First-principles data

zinc telluride (110) on PZT 50/50 (110) [perovskite (100)] / r²SCAN+rVV10 / W$_{sep}$: 0.485 J/m2 / shortest nearest-neighbour distance across the interface: 1.97 Å / interfacial dipole shift: 0.816 eV
LaAsO$_3$ (P2$_1$/m), valence-band holes / r²SCAN + SOC / (PF/τ)_max (300 K): 11 ×10¹⁰ W/(m K² s) / (PF/τ)_max (600 K): 30 ×10¹⁰ W/(m K² s) / (PF/τ)_max (900 K): 45 ×10¹⁰ W/(m K² s)
film of SmRh(110) on aluminum arsenide (110) / r²SCAN+rVV10 with HSE06 band edges (remark: this method failed a lab check: a barrier's change between two metals on one substrate; 4f levels left out) / n-type Schottky barrier height: 0.603 eV / p-type Schottky barrier height: 1.38 eV
fluorapatite (Ca$_5$P$_3$O$_{12}$F) / BEEF-vdW / lattice constant a: 9.541 Å / unit-cell parameter c: 6.933 Å [lab value: a = 9.368, c = 6.884 Å (fluorapatite, 298 K, X-ray diffraction)]
Mn$_2$YSr$_2$O$_7$ (P2$_1$/m) / r²SCAN+U / 4d-projected local density of states at the Fermi level per eV per strontium atom: 0.003 / 4d-projected local density of states at the Fermi level per eV per yttrium atom: 0.008 / 3d-projected local density of states at the Fermi level per eV per manganese atom: 0.25 / 2p-projected local density of states at the Fermi level per eV per oxygen atom: 0.050
Au$_5$Ta$_3$Mg$_4$ (P4/mmm) / r2SCAN meta-GGA / mass density: 12.71 g/cm^3 / signed distance to the hull of all other phases (positive above): 34 meV atom⁻¹ / cohesive energy: 4.40 eV atom⁻¹ / total density of states (TDOS) at E$_F$: 0.40 per eV per atom
HfPdIn5 (P4/mmm) / r2SCAN meta-GGA / reflectance at 450 nm: 60 % / reflectance at 550 nm: 59 % / reflectance at 633 nm: 60 % / reflectance at 650 nm: 61 %
glassy (Al$_2$O$_3$)$_{0.515}$(MgO)$_{0.333}$(SiO$_2$)$_{0.152}$ / r²SCAN+rVV10 (remark: a learned potential made the glass; this method failed its lab check; its conductivities tend to be low) / Allen–Feldman thermal conductivity κ$_{AF}$ at T = 100 K: 0.561 W/m-K / Allen–Feldman thermal conductivity κ$_{AF}$ at T = 150 K: 0.881 W/m-K / Allen–Feldman thermal conductivity κ$_{AF}$ at T = 200 K: 1.12 W/m-K / Allen–Feldman thermal conductivity κ$_{AF}$ at T = 250 K: 1.30 W/m-K / Allen–Feldman thermal conductivity κ$_{AF}$ at T = 400 K: 1.58 W/m-K / Allen–Feldman thermal conductivity κ$_{AF}$ at T = 500 K: 1.68 W/m-K
AgF (P2$_1$/m) / r2SCAN meta-GGA / reflectance at 450 nm: 15 % / reflectance at 550 nm: 16 % / reflectance at 633 nm: 17 % / reflectance at 650 nm: 17 %
Ga$_7$Li$_2$ (Cm) / r2SCAN meta-GGA / m$_e$*: 0.27 m0
szomolnokite (FeSO4·H2O) (C2/c) / r²SCAN+rVV10 / aggregate shear modulus: 25.6 GPa / E$_{iso}$: 66.8 GPa / Poisson's ratio (polycrystalline average): 0.304 / second-order elastic constant C$_{11}$: 135 GPa / second-order elastic constant C$_{12}$: 62.9 GPa / second-order elastic constant C$_{13}$: 39.0 GPa
TaGaSr$_2$O$_6$ (I4/m) / G0W0@r²SCAN / quasi-particle gap from single-shot GW: 6.36 eV